[SCAN+rVV10] Ta2PtS3Se3 (P3m1): unit cell volume = 187.4 Å³, number of atoms in the cell = 9
[r2SCAN+D3(BJ)-ATM] rhombohedral zinc indium sulfide (R3m): cell volume V (hexagonal axes, 21 atoms) = 478.7 Å³
[DFT-r2SCAN] NiAs-type FeSb (P63/mmc): unit cell volume = 73.84 Å³, number of atoms in the cell = 4
[r2SCAN+rVV10] Pt3ZnO8 (R-3m): volume of the unit cell (hexagonal axes, Z = 3) = 416.9 Å³
[DFT-r2SCAN] SnLaK (Pnma): unit cell volume = 470.5 Å³, number of formula units Z = 4
[TPSS] AlGaIn2O6 (P-6m2): cell volume V = 114.5 Å³, number of formula units Z = 1, volume per atom = 11.45 Å³
[DFT-r2SCAN] Zn2SiTe4 (I-4): unit cell volume (14 atoms) = 416.2 Å³, volume per atom = 29.73 Å³
[DFT-r2SCAN] Cs2As3 (Fmmm): unit cell volume = 1621 Å³, number of formula units Z = 8, volume per atom = 40.53 Å³
[DFT-PBEsol] PbSi5C4Ge2 (P3m1): unit-cell volume = 180.1 Å³, number of atoms in the cell = 12
[rev-vdW-DF2] TaTiZr2S8 (P-3m1): volume of the conventional unit cell (12 atoms) = 247.1 Å³
[r2SCAN+rVV10] ScHoO2Cl2 (P2_1/c): unit cell volume (Z = 4) = 458.4 Å³
[HISS] Co4V3Ge2Si2 (Immm): cell volume (22 atoms) = 261.2 Å³